Simulation summary

## La3AcZr4O14 [R-3m]
HSE06 hybrid DFT results
calculated band gap Eg: 5.65 eV

## Bi2Sb4SeTe8 [Cm], +3.6% biaxial strain in the (001) plane, other dimensions held
TPSSh results
calculated band gap Eg: 0.59 eV

## ordered LaAs2O4Br0.5Cl0.5 [I4/mmm]
MS0 results
calculated band gap Eg: 0.53 eV

## RbNaCdTe2 [I-4m2]
r2SCAN+rVV10 results
calculated band gap Eg: 1.53 eV

## C6H5ClN2O [P21/c]
HSE06 hybrid DFT results
calculated band gap Eg: 4.86 eV

## LaScIrO6 [P-31c]
HSE06 hybrid DFT results
calculated band gap Eg: 2.01 eV

## Ce2AlTaN5 [Cmc21]
HSE06 hybrid DFT results
calculated band gap Eg: 0.00 eV

## CsCaP3O9 [Pnma]
HSE06 hybrid DFT results
calculated band gap Eg: 7.15 eV